Calculated properties

## W5S7Se3, sheet
HSE06 results
remark: doubtful
ionization potential: 5.75 eV

## Bi1 La1 Ni1(100) slab in F-43m, LaBi-terminated, with Ni beneath, from the bulk band edges
r²SCAN results
surface ionization potential: 3.29 eV

## Bi1 La3 O7(001) slab in Cmcm, terminated by 2 O, with LaBi beneath, from the bulk band edges
HSE06 results
surface ionization potential: 6.51 eV

## Cu2 Rb1 S2 Se2 V1(010) slab in Ama2
r²SCAN results
surface ionization potential: 4.22 eV

## half-Heusler VRuSb(111) slab, V-terminated, with Ru beneath, from the bulk band edges
HSE06 results
surface ionization potential: 4.53 eV

## Ba2 In1 Sn1(100) slab in P2<sub>1</sub>/m, In-terminated, with Ba beneath, from the bulk band edges
r²SCAN results
surface ionization potential: 3.17 eV

## Ag2HgGeTe2Se2 in C2, (110) surface, ending in half a plane of Hg over Se, from the bulk band edges
r2SCAN+rVV10 results
surface ionization potential: 5.05 eV

## As4 Si1 Sn1 Zn2(001) slab in I-42m, terminated by a half-occupied layer of Zn, with 2 As beneath, from the bulk band edges
HSE06 results
surface ionization potential: 4.66 eV

## Mg3 Nb6 O11(01-11) slab in P-3m1, terminated by a half-occupied layer of Mg, with Nb<sub>4</sub>O<sub>5</sub> beneath, from the bulk band edges
HSE06 results
surface ionization potential: 4.16 eV

## Ca2SiF8 in C2/m, (010) surface, ending in 2 F over Ca2SiF4, from the bulk band edges
r²SCAN results
surface ionization potential: 8.77 eV

## sulvanite-type Cu<sub>3</sub>VTe<sub>4</sub>(110) slab in P-43m, terminated by a half-occupied layer of Cu<sub>2</sub>Te<sub>2</sub>, with CuVTe<sub>2</sub> beneath, from the bulk band edges
HSE06 results
surface ionization potential: 4.68 eV

## Mo3 Se4 Te4 W1 in Cm, nanosheet, 1-layer
r2SCAN+D3(BJ) results
remark: doubtful
surface ionization potential: 5.66 eV